When an As-for-Te substitution (AsTe) in tellurium trioxide (TeO3) (space group R-3c) is calculated with DD-RSH-CAM, the transition level above valence band (0/-1) is 2.21 eV and the transition level below conduction band (0/-1) is 1.85 eV.
When a Ge vacancy (VGe) in Mg2GeSe4 (space group Pnma) is calculated with HSE06 (remark: further charges may be stable), the transition level above valence band (-3/-4) is 2.14 eV.
When a Ga vacancy neighboring a Li-for-Zn substitution (VGa–LiZn) in IGZO (InGaZnO4) (space group P2/m) (alloy with ordered site occupancy) is calculated with HSE06 (remark: the host may rearrange around Li_Zn–v_Ga(+2); the host may rearrange around Li_Zn–v_Ga(+1); Li_Zn–v_Ga can rearrange into a lower defect), the transition level above valence band (+2/+1) is 0.62 eV and the transition level below conduction band (+2/+1) is 2.36 eV.
When Mg on Li's site in Li3SmSb2 (space group P-3m1) (site 2d at 1/3 2/3 0.15) is calculated with r2SCAN with HSE06 band edges (remark: 4f levels left out), the transition level above valence band (+1/0) is 0.07 eV and the transition level below conduction band (+1/0) is 0.00 eV.
When a Zn-on-In antisite defect (ZnIn) in InZn3AgS5 (space group P1) (1a (0.5, 0.74, 0.2)) is calculated with DD-RSH-CAM (remark: further charges may be stable), the transition level above valence band (+1/-1) is 0.64 eV and the transition level below conduction band (+1/-1) is 2.39 eV.
When a P-for-S substitution (PS) in 2H-molybdenum disulfide (space group P6_3/mmc) is calculated with r2SCAN+rVV10 with HSE06 band edges, the transition level above valence band (0/-1) is 0.09 eV.
We ran r2SCAN with HSE06 band edges on an Ag vacancy (VAg) in Ag2B2SeS3 (space group C2) and found that its transition level above valence band (0/-1) is 0.18 eV and its transition level below conduction band (0/-1) is 2.56 eV.
We ran HSE06 on a Te-for-Sb substitution (TeSb) in Pt4ZrHf2Sb4 (space group I-42m) (crystallographic site 4c, frac. coords. [0, 0.5, 0]) (remark: further charges may be stable) and found that its transition level above valence band (+1/0) is 1.44 eV and its transition level below conduction band (+1/0) is 0.03 eV.
We ran r2SCAN with HSE06 band edges on a Sb vacancy (VSb) in TiScSbO6 (space group P-31c) and found that its transition level above valence band (-2/-3) is 2.00 eV, its transition level below conduction band (-2/-3) is 2.44 eV, its transition level above valence band (-3/-5) is 2.21 eV and its transition level below conduction band (-3/-5) is 2.22 eV.
When an As-for-O substitution (AsO) in bixbyite scandium oxide is calculated with DD-RSH-CAM (remark: further charges may be stable), the transition level above valence band (+3/+1) is 3.53 eV, the transition level below conduction band (+3/+1) is 3.75 eV, the transition level above valence band (+1/-1) is 4.50 eV and the transition level below conduction band (+1/-1) is 2.78 eV.
When O vacancy in witherite (BaCO3) (space group Pnma) (site 8d at 0.08 0.04 0.82) is calculated with r2SCAN with HSE06 band edges, the transition level above valence band (+2/+1) is 1.48 eV, the transition level below conduction band (+2/+1) is 4.80 eV, the transition level above valence band (+1/0) is 2.52 eV, the transition level below conduction band (+1/0) is 3.75 eV, the transition level above valence band (0/-1) is 5.88 eV and the transition level below conduction band (0/-1) is 0.40 eV.
When an Ag-on-Te antisite defect (AgTe) in silver tellurite (Ag2TeO3) (space group P2_1/c) is calculated with r2SCAN with HSE06 band edges, the transition level above valence band (-2/-3) is 1.81 eV and the transition level below conduction band (-2/-3) is 1.31 eV.
We ran r²SCAN on O on C's site next to interstitial O in 4H-SiC (space group P63mc) and found that its transition level above valence band (+2/0) is -0.05 eV.
We ran HSE06 on F on Te's site in Zn2TeSe (space group R3m) and found that its transition level above valence band (+1/-1) is 1.38 eV and its transition level below conduction band (+1/-1) is 0.16 eV.
We ran r²SCAN on a Ti-for-Ga substitution neighboring a Sn-for-Ga substitution (TiGa–SnGa) in beta-gallium oxide (space group C2/m) and found that its transition level above valence band (+2/+1) is 2.61 eV.
When a F-for-Te substitution (FTe) in AlCdCuTe3 (space group Cm) (2a (0.83, 0, 0.61)) is calculated with r2SCAN+rVV10 with HSE06 band edges, the transition level above valence band (+1/-1) is 0.64 eV and the transition level below conduction band (+1/-1) is 0.87 eV.
When an O-for-N substitution (ON) in CuCaN (space group P4_2/mmc) is calculated with HSE06 (remark: further charges may be stable), the transition level above valence band (+1/0) is 1.37 eV and the transition level below conduction band (+1/0) is 0.01 eV.
When a Si-for-B substitution (SiB) in BaZnBO3F (space group P-6) is calculated with r2SCAN with HSE06 band edges, the transition level above valence band (+1/0) is 3.07 eV, the transition level below conduction band (+1/0) is 2.40 eV, the transition level above valence band (0/-1) is 3.94 eV and the transition level below conduction band (0/-1) is 1.53 eV.
We ran r2SCAN with HSE06 band edges on a Se vacancy (VSe) in pyrite-type MgSe2 (space group Pa-3) and found that its transition level above valence band (0/-1) is 2.11 eV and its transition level below conduction band (0/-1) is 0.53 eV.
We ran DD-RSH-CAM on Al on Zn's site in BaZn2O3 (space group Immm) and found that its transition level above valence band (+1/0) is 4.41 eV and its transition level below conduction band (+1/0) is 0.00 eV.
We ran r2SCAN with HSE06 band edges on an As vacancy (VAs) in Be2Si2As3P (space group C2) (crystallographic site 4c, frac. coords. [0.25, 0.26, 0.77]) and found that its transition level above valence band (+1/0) is 0.78 eV, its transition level below conduction band (+1/0) is 0.83 eV, its transition level above valence band (0/-1) is 1.38 eV and its transition level below conduction band (0/-1) is 0.22 eV.
We ran HSE06 on interstitial V in Ba2VN3 (space group Cmce) (remark: further charges may be stable) and found that its transition level above valence band (+5/+3) is 0.60 eV, its transition level below conduction band (+5/+3) is 1.80 eV, its transition level above valence band (+3/+2) is 1.17 eV and its transition level below conduction band (+3/+2) is 1.24 eV.
When a S vacancy (VS) in indium monosulfide (InS) (space group R3m) (3a (0, 0, 0.5)) is calculated with r2SCAN+rVV10 with HSE06 band edges, the transition level above valence band (0/-1) is 1.48 eV and the transition level below conduction band (0/-1) is 0.18 eV.
When interstitial H in In4Se3 (space group Pnnm) is calculated with HSE06, the transition level above valence band (+1/0) is 0.60 eV and the transition level below conduction band (+1/0) is 0.00 eV.